Calculated properties

| formula | space group | system | theory | remark | result |
|---|---|---|---|---|---|
| Pt3SnS8 | #12 | biaxially strained by -1.2% in the (100) plane | HSE06 | - | calculated Eg^dir 1.961 eV |
| AuPd3Mg2 | #65 | - | r²SCAN | - | interband ε2 averaged over 800–2500 nm 22 |
| Pd2Ca2Si | #43 | - | r²SCAN | - | real part of the dielectric constant at a wavelength of 633 nm -4.8; imaginary permittivity ε″ at 633 nm 14 |
| Nb2VN3 | Cm | +2.4% uniaxial strain along [100], other dimensions held | r²SCAN | - | average nearest-neighbor distance 2.142 Å; shortest bond length from N to its first coordination sphere 2.087 Å; distance from N to its farthest first-shell neighbor 2.263 Å |
| CdZnSeS | R3m | (11-20) surface, ending in CdZnSeS over CdZnSeS, from the bulk band edges | HSE06 | - | surface IP 5.9 eV |
| NbCoIr2 | Amm2 | - | r²SCAN | - | modulus of rigidity (G) 150 GPa; Young's modulus 382 GPa; Poisson's ratio (μ) 0.27; density 15.7 g/cc; bulk modulus under hydrostatic loading 280 GPa; universal elastic anisotropy index 0.10 |
| MgCdSe2 | Pna21 | - | DD-r²SCANH with spin-orbit coupling | - | calculated bandgap 3.2 eV |
| hexagonal YSF | - | V_F, 2d site at (1/3, 2/3, 0.75) | DD-RSH-CAM | The perfect crystal gains by a distortion that a defect or a carrier set off in another calculation, so it is probably unstable at 0 K, and these numbers are for the undistorted form | (0/+) charge transition level above the VBM 4.37 eV; (0/+) charge transition level below the CBM 0.05 eV |
| Hf3TiIn | Cmcm | (010) surface, 11.3 Å film | r²SCAN | - | E_surf 1.4 J m-2 |
| MnGaSe3 | Cmc21 | - | r²SCAN+rVV10 | - | avg. Bader vol. (Mn) 11.4 Å³; avg. Bader vol. (Ga) 14.2 Å³; avg. Bader vol. (Se) 29.5 Å³ |
| Nb2NiTe2Se4 | C2/m | - | r²SCAN+rVV10 | - | DOS at the Fermi level (SOC included) 0.25 per eV per atom |
| C12H9EuN2O8 | #9 | - | r²SCAN+rVV10 | - | bulk modulus K 24 GPa |
| NiCo3Sc4 | #123 | - | r²SCAN with spin–orbit coupling | - | spin magnetization μ₀M 0.13 T |
| Al2CuPtRu2(110) slab | #123 | film thickness 6.4 Å | vdW-DF-cx | doubtful: it includes the strain energy of another functional's geometry | E_surf 2.3 J m-2 |
| MoCoP | Pnma | neutral Mo vacancy, 24-atom cell | r²SCAN | - | average DOS within approximately ±0.4 eV of the Fermi level 0.675 states/eV per atom |
| BaTeS3 | Pnma | F on S's site, site 8d at 0.12 0.51 0.84, in the growth that favours it most | r²SCAN+rVV10 with HSE06 band edges | - | formation energy E_f of the defect with charge +1 for a Fermi level at the top of the valence band 0.14 eV; formation energy E_f of the defect with charge 0 for a Fermi level at the top of the valence band 1.55 eV; formation energy E_f of the defect with charge -1 for a Fermi level at the top of the valence band 2.64 eV |
| AlBiTeO6 | #163 | p-type transport | r²SCAN with spin–orbit coupling | - | peak thermoelectric power factor per relaxation time at room temperature for a thermopower magnitude of 100 μV/K or more 6.8 ×10¹⁰ W/(m K² s) |
| WVTiB3 | #31 | - | r²SCAN | - | bulk modulus K 288 GPa |
| SbSe | C2/m | - | r²SCAN+rVV10 | - | stiffness matrix element C46 -5.9 GPa |
| Pd2CeSi2 | #139 | - | r²SCAN | - | average Bader charge of Ce 1.59 e; average Bader charge of Pd -0.76 e; average Bader charge of Si -0.04 e |
| CuBSeS(011) slab | #24 | S-terminated, with B beneath, from the bulk band edges | r²SCAN | - | surface IP 5.5 eV |
| Ca2Pd3Ge | R-3m | - | r²SCAN | - | volume 19 A^3/atom |
| Al13V | #12 | - | r²SCAN | - | E_form 0.0 eV atom⁻¹ |
| ordered Mg0.75Hg0.25Se | #215 | biaxially strained by +1.6% in the (111) plane | PBEsol | without LO-TO splitting | top zone-centre optical mode 289 cm⁻¹ |